First-principles data

patronite vanadium tetrasulfide was studied in r²SCAN, where its cell volume V (Z = 8) equals 906.8 Å³.

Within PET-MAD-S 1.6 (machine-learned potential), Zn4SSe3 [Pc] is found to have a unit cell volume of 351.2 Å³ and a number of formula units Z of 2.